CoCuAl2 (No. 123) / MACE-MPA-0 (machine-learned potential) / volume of the conventional unit cell 49.14 Å³ / number of atoms in the cell 4
Ca2Ag3 (No. 164) / PET-MAD-S 1.6 (machine-learned potential) / unit cell volume 134.3 Å³ / number of formula units Z 1
CdZnSe2 (No. 160) / vdW-DF-cx / conventional cell volume (hexagonal axes, 12 atoms) 304.9 Å³
GaCl (Cmcm) / LDA (remark: doubtful: it relaxed to a cell whose proportions differ from the given one's by over 8%) / cell volume V 189.7 Å³ / number of atoms in the cell 8 / volume per atom 23.72 Å³
TiSiC2 (No. 156) / N12 / conventional cell volume (4 atoms) 44.88 Å³
GaIn2N3 (Cmcm) / r²SCAN+rVV10 / unit-cell volume 323.3 Å³ / number of atoms in the cell 24 / volume per atom 13.47 Å³
NH3Br (No. 8) / r²SCAN+D4 / conventional cell volume 347.0 Å³ / number of atoms in the cell 20
Ag2CdO4 (No. 88) / PET-OMat-S+D3(BJ) (machine-learned potential) / unit-cell volume 351.1 Å³ / number of atoms in the cell 28